crystal & space group & theory & shifted charge neutrality level (CNL) relative to the CBM [eV] \\
\hline
GaAlP2 & P-4m2 & derived from HSE06 and from an estimate of the branch point (r2SCAN+rVV10) & -1.345 \\